Calculated properties

| crystal | symmetry | method | remark | result |
|---|---|---|---|---|
| SrFe$_2$O$_4$ | Imma | PBEsol | - | unit cell volume (Z = 4) 345.8 Å³ |
| Sr3P2 | P-3m1 | r2SCAN+rVV10 | - | cell volume V (Z = 1) 151.8 Å³; volume per atom 30.35 Å³ |
| HfPt2Cu | Pmmn | r2SCAN | - | unit cell volume 123.6 Å³; number of formula units Z 2 |
| TiWNiSi$_3$ | Amm2 | MACE-MPA-0 (machine-learned potential) | doubtful: it relaxed to a cell whose proportions differ from the given one's by over 8% | unit cell volume (Z = 2) 163.4 Å³; volume per atom 13.61 Å³ |
| AgAl$_3$As$_2$Te$_2$ | P$\bar{4}$m2 | PET-OMAD-S (machine-learned potential) | - | unit cell volume 210.0 Å³; number of formula units Z 1 |
| YMgAg4Al2 | R-3m | r2SCAN | - | unit cell volume (hexagonal axes, 24 atoms) 447.4 Å³ |
| GeSiN2O | Cm | PBEsol | - | volume of the unit cell 129.1 Å³; number of formula units Z 2 |
| cubic perovskite CsHgF$_3$ | - | r2SCAN | - | unit cell volume 97.16 Å³; number of formula units Z 1 |
| TiAl$_7$ | P2/m | BEEF-vdW | - | conventional cell volume (Z = 1) 130.2 Å³ |
| CdSnBr$_6$ | R$\bar{3}$ | PBEsol | - | unit cell volume (hexagonal axes, 24 atoms) 696.8 Å³; volume per atom 29.03 Å³ |
| Ge$_9$Si | I$\bar{4}$m2 | PET-OMAD-S (machine-learned potential) | - | unit cell volume (20 atoms) 449.2 Å³ |
| Pd2GeSb | Pmc21 | r2SCAN | - | unit cell volume (8 atoms) 148.2 Å³ |